formula, space group, case, functional, remark, result
rhombohedral Sr₂Be₂Al₂O₇, R-3m, -, r2SCAN+rVV10, -, wavenumber of the softest optical phonon -57 cm^-1; highest phonon frequency at Γ with the non-analytical term correction 1140 cm^-1
non-crystalline As₃₁Te₅₃Se₁₆ (at.%), -, -, r2SCAN with HSE06's shift, a learned potential made the glass, index of refraction (n) for 1550 nm light 4.333
tetragonal Ti₂WCu, P4/mmm, -, PBEsol, -, heat of formation -0.1 eV per atom
"non-crystalline ZnO–Ga₂O₃–ZrO₂–Al₂O₃ (60.2 mol% ZnO, 13.9 mol% Ga₂O₃, 19.3 mol% ZrO₂, 6.6 mol% Al₂O₃)", -, -, r2SCAN+rVV10, a learned potential made the glass, mass density (ρ) 5.109 g/cm3; elastic modulus (E) 101.053 GPa; average cation coordination 4.567; average bond distance 1.968 Å; formation energy -2.285 eV per atom
rock-salt CaPo, -, -, r2SCAN with spin–orbit coupling, "The undoped crystal's own electrons and holes change the coefficient by 10 μV/K or more up to 10¹⁸ per cm³ at 900 K, and the second set's often at heavier doping and lower temperature too. Those values hang on the gap, and on giving electrons and holes the same relaxation time. r2SCAN usually makes a gap too narrow. HSE06 gives these bands a gap of 1.21 eV", intrinsic S at 600 K -32 μV K⁻¹; intrinsic S at 900 K -46 μV K⁻¹
kappa-AlF₃, -, electron carriers, HSE06 with spin–orbit coupling, -, Seebeck coefficient at 600 K and a carrier concentration of 1e+18 cm⁻³ -507 μV K⁻¹; Seebeck coefficient at 600 K and a carrier concentration of 1e+19 cm⁻³ -311 μV K⁻¹; Seebeck coefficient at 600 K and a carrier concentration of 1e+20 cm⁻³ -136 μV K⁻¹
monoclinic Sr₂ScF₇, P2₁/c, at a temperature of 300 K, r2SCAN, -, median mean free path of heat-carrying phonons 14 nm; median velocity of the phonons responsible for heat conduction 2.8 km/s; median lifetime of heat-carrying phonons 4.4 ps
monoclinic C₁₉H₁₆BrOP, P2₁, -, HSE06, -, theoretical lowest direct bandgap 4.15 eV; theoretical band gap with SOC 4.15 eV
Ga2Te2S, Cc, -, r2SCAN+rVV10, -, heat of formation -0.5 eV per atom
YNiSb, F-43m, electrons, r2SCAN with spin–orbit coupling, "The undoped crystal's own electrons and holes change the coefficient by 10 μV/K or more up to 10¹⁹ per cm³ at 600 K and up to 10²⁰ at 900 K, and the second set's often at heavier doping and lower temperature too. Those values, of which some even have their sign reversed, hang on the gap, and on giving electrons and holes the same relaxation time. HSE06 gives these bands a gap of 0.39 eV", (S²σ/τ)_max at room temperature 23 ×10¹⁰ W/(m K² s); (S²σ/τ)_max at T = 600 K 58 ×10¹⁰ W/(m K² s); (S²σ/τ)_max at T = 900 K 97 ×10¹⁰ W/(m K² s)
HfGa2-type TiAl₂, -, -, r2SCAN, -, G 90 GPa; elastic modulus (E) 215 GPa
orthorhombic CdBeSSe, Pmn2₁, -, r2SCAN, -, mh* (harmonic average over directions) 0.505 m0; frequency of the highest optical mode at Γ in the computed cell 566.1 cm^-1